When AlCl6Sc (C2) is calculated with r²SCAN+rVV10, the absolute value of eQV_zz/h at the aluminum nucleus is 0.580 MHz and the frequency of the uppermost Al NQR line is 0.167 MHz.
We ran MACE-MPA-0 (machine-learned potential) on Cu4Mo (R-3m) (on the lattice of MoPd4) and found that its min. optical phonon freq. at Γ (imag. as negative) is 47.23 cm^-1.
When a S vacancy in Al2Cu2S3Te (C2) (site 4c at 0.25 0.28 0.74) is calculated with HSE06 (remark: further charges may be stable), the (2+/0) charge transition level above the VBM is 0.60 eV, the (2+/0) charge transition level below the CBM is 1.78 eV, the (0/−) charge transition level above the VBM is 1.64 eV, the (0/−) charge transition level below the CBM is 0.74 eV, the (−/2−) charge transition level above the VBM is 2.28 eV and the (−/2−) charge transition level below the CBM is 0.10 eV.
When AsPtSi (Pbca) is calculated with r2SCAN, the average atomic basin volume of platinum from Bader analysis is 21.2 Å3, the average atomic basin volume of silicon from Bader analysis is 11.2 Å3 and the average atomic basin volume of arsenic from Bader analysis is 19.2 Å3.
We ran r2SCAN on Cu4La3Si4 (Immm) and found that its 5d orbital population per La atom (occupied states) is 2.4, its centre of gravity of the occupied La 5d states with respect to the Fermi energy is -2.54 eV, its 4f orbital population per La atom (occupied states) is 0.2, its centre of gravity of the occupied La 4f states with respect to the Fermi energy is -1.75 eV, its 3d orbital population per Cu atom (occupied states) is 9.7 and its centre of gravity of the occupied Cu 3d states with respect to the Fermi energy is -2.95 eV.
We ran r2SCAN on the Ru–Ti antisite pair in O8RuTi3 (Immm) (charge: 0) and found that its site-exchange energy for two neighboring atoms is -0.29 eV.
We ran r2SCAN on MgS2Zn (Cm) and found that its εs is 7.5.
When Cu9NiPt2 (Cmmm) (+1.5% biaxial strain in the (001) plane) is calculated with r2SCAN, the average volume per atom is 12.1 Å3/atom.
We ran r2SCAN on As2CoPdZr4 (Pm) and found that its 4s orbital population per As atom (occupied states) is 1.5, its centre of gravity of the occupied As 4s states with respect to the Fermi energy is -11.99 eV, its 4p orbital population per As atom (occupied states) is 3.8 and its centre of gravity of the occupied As 4p states with respect to the Fermi energy is -4.06 eV.
We ran r2SCAN on V3Al2 (C2/c) and found that its bare plasma frequency ωpl is 2.57 eV, its vF,rms is 2.13 ×10⁵ m/s, its resistivity–mean free path product (ρλ) is 16.7 ×10⁻¹⁶ Ω m², its ħω_p,min is 2.27 eV, its ωp,max is 2.80 eV and its ρ0λ along the best axis is 14.2 ×10⁻¹⁶ Ω m².
When BrFRb2 (P4/nmm) is calculated with HSE06, the calculated VBM–CBM gap is 5.57 eV.
We ran r²SCAN+rVV10 on Cs5PdAuO2 (P4/mmm) and found that its formation energy from the elements is -0.79 eV atom⁻¹.
When Cm6ReO12 (R-3) is calculated with r2SCAN, the largest sphere-integrated spin magnetisation is 6.29 μ_B.
We ran r2SCAN on La2IrPdGe4 (Amm2) and found that its free-carrier plasma energy without interband screening is 4.30 eV, its smallest eigenvalue of the unscreened plasma frequency tensor is 2.30 eV, its energy of the lowest-lying plasmon is 13.23 eV, its solar absorptivity of the opaque material is 45 %, its visible light transmittance of a 10 nm film is 32 % and its width of the photon-energy range with hyperbolic dispersion is 0.00 eV.
We ran r2SCAN on indium substituted for germanium or silicon at the interface of Ge grown on Si(001) (1.69×10¹⁴ per cm²) and found that its segregation energy relative to bulk silicon is -0.53 eV, its segregation energy relative to bulk germanium is 0.08 eV and its impurity energy in bulk germanium relative to bulk silicon is -0.61 eV.
We ran r²SCAN-L on CuGa2Pd3 (P4/mmm) and found that its electronic density of states near the Fermi level (within about 0.2 eV) is 0.387 states/eV per atom.
We ran r2SCAN on NaO8Os2Rb (C2/m) and found that its me* (DOS) is 7.9 m_e, its effective density of states in the conduction band at 300 K is 5.6e+20 per cm³, its energy offset of the next same-spin conduction band is 0.02 eV, its hole eff. mass is 32 m_e, its valence-band density-of-states effective mass is 17 m_e and its NV (300 K) is 1.7e+21 per cm³.
We ran r²SCAN+rVV10 on C6H4Br2O (P21/c) and found that its hole effective mass along the a axis is 3.5 m_e, its effective mass of holes in the b direction is 4.2 m_e and its effective hole mass along the ab-plane normal is 12 m_e.
When Ir6MnV3 (P21/m) is calculated with r2SCAN, the average net Bader charge per V atom is 1.29 e, the average net Bader charge per Mn atom is 0.80 e and the average net Bader charge per Ir atom is -0.78 e.
We ran r2SCAN on Sc3CuZn3Si2 (P-62m) and found that its stiffness matrix element C11 is 192 GPa, its stiffness matrix element C12 is 50.6 GPa, its stiffness matrix element C13 is 71.7 GPa, its stiffness matrix element C33 is 194 GPa and its stiffness matrix element C44 is 98.3 GPa.
We ran r²SCAN+rVV10 on CsFeLaS3 (P21/m) and found that its separation of the two highest valence bands in the VBM spin channel is 0.63 eV.
When Cu4FeGe2S7 (C2) is calculated with r2SCAN, the magnetization M is 0.00 μB per atom.
When BaCu3Sb2 (C2/m) is calculated with r2SCAN, the Fermi-level DOS including spin-orbit effects is 0.27 per eV per atom.
We ran r2SCAN on Dy6OPt2 (P21/c) and found that its phonon mean-free-path at a normalised accumulated thermal conductivity of 0.5 at 300 K (Peierls–Boltzmann equation, r²SCAN) is 25.1 nm, its 4ph scattering rate Γ_4ph normalised by the total rate for heat-carrying modes at 300 K (BTE with r2SCAN force constants) is 12.4 % and its κL(isotopically pure)/κL(natural) − 1 (r2SCAN, 300 K) is 0.09 %.
We ran r²SCAN+rVV10 on a trigonal Rb2PtC2(10-10)/monoclinic ZrSe3(001) stack and found that its work of separation (WoS) is 0.554 J/m2, its shortest interfacial contact distance is 3.39 Å and its potential step due to the interface dipole is -3.46 eV.
We ran HSE06 with spin–orbit coupling on holes in La2O9SiTi2 (C2/m) and found that its thermopower S with 1e+18 carriers/cm³ at 300 K is 673 uV/K, its thermopower S with 1e+19 carriers/cm³ at 300 K is 474 uV/K, its thermopower S with 1e+20 carriers/cm³ at 300 K is 276 uV/K and its thermopower S with 1e+21 carriers/cm³ at 300 K is 82 uV/K.
When Cu2InSe3 (Cc) is calculated with r2SCAN, the formation energy from the elements is -0.45 eV atom⁻¹.
When NbRuV (P4/nmm) is calculated with r2SCAN, the average net Bader charge per Nb atom is 0.49 e, the average net Bader charge per V atom is 0.70 e and the average net Bader charge per Ru atom is -1.19 e.
We ran r2SCAN on Nb2RuCo3 (R-3m) (+3% biaxial strain in the (0001) plane, other dimensions held) and found that its electronic density of states near the Fermi level (within about 0.2 eV) is 1.552 states/eV per atom and its half-trace of the in-plane stress tensor (compression negative) is 15.13 GPa.
When AlMgRhTi (F-43m) is calculated with r2SCAN, the average volume per atom is 15.1 Å3/atom.
When Co2Ga3Pd (P4/mmm) is calculated with r²SCAN with spin–orbit coupling, the Co orbital magnetic moment (spin quantization axis along c) is 0.026 μ_B, the Pd orbital magnetic moment (spin quantization axis along c) is 0.001 μ_B, the cobalt orbital moment m_orb for S ∥ a is 0.032 μ_B and the palladium orbital moment m_orb for S ∥ a is 0.003 μ_B.
When Nb6Ta2V (P-1) is calculated with r2SCAN, the magnitude of the V spin magnetic moment with spin-orbit coupling is 1.55 μ_B.